First-principles data

According to r2SCAN, Si(SeO3)2 (P21/c) (at 300 K) has a lattice thermal conductivity within one 100 nm grain (a) of 11 W/(m K), a lattice thermal conductivity within one 100 nm grain (b) of 5.0 W/(m K) and a lattice thermal conductivity within one 100 nm grain (c) of 8.1 W/(m K).
According to r2SCAN+rVV10, trigonal Ti6O (0001) on hexagonal perovskite Ba5Ta4O15 (0001) has a shortest distance across of 1.96 Å and an interface dipole of 2.91 eV.
At the r2SCAN level, Au3Pd4V (#139) shows a shear modulus of 50.6 GPa, a Young's modulus of 138 GPa, a Poisson ratio of 0.36, a density of 14 g/cm³, a hydrostatic bulk modulus of 168 GPa and a universal anisotropy index of 0.72.
According to PBEsol, AuCu2SbS4 (I-42m) (-2% uniaxial strain along [001]) has a volume of 20.1 Å³ per atom.
According to r2SCAN+rVV10, the Mössbauer signal from 121Sb nuclei in Tl2SbSe3 (#12) has an isomer shift against InSb (Sb) of -7.72 mm/s.
According to r2SCAN, V2HfSrO8 (#12) has a bulk modulus of 58 GPa.
At the r2SCAN + SOC level, CrCu2Cs2S4 (#132) shows an orbital moments (spins along c, Cu) of 0.005 μB, an orbital moments (spins along c, Cr) of -0.034 μB, an orbital moments (spins along a, Cu) of 0.003 μB and an orbital moments (spins along a, Cr) of -0.024 μB.
According to r2SCAN+U, Cu3YO6 (#88) has a volume of 11.3 Å³ per atom.
At the r2SCAN level, olivine-type Mg2GeS4 shows an electrons per atom (filled shells, Ge 4s) of 1.2, a band centre from the valence band top (filled shells, Ge 4s) of -9.81 eV, an electrons per atom (filled shells, Ge 4p) of 2.2, an electrons per atom (filled shells, S 3p) of 5.0 and a band centre from the valence band top (filled shells, S 3p) of -1.97 eV.
According to PBEsol, an aluminum dopant on a gallium site (Al_Ga) in GaNi9Sr2 (#65) (1 in every 4 substituted) has a density of states within about 0.4 eV of the Fermi level of 1.341 states/eV per atom, a spin polarisation near the Fermi level of -20.01 %, a net spin moment of the cell of 6.143 μB and a largest spin moment on one atom of 0.333 μB.
According to r2SCAN with HSE06 band edges, interstitial Li in LiAlGe (F-43m) (in the growth that favours it most) has a formation energy with Fermi level in mid gap of 0.36 eV.
At the r2SCAN+rVV10 level, C18H26MgN8O10S2 (P-1) shows a mean electron effective mass of 5.20 electron masses.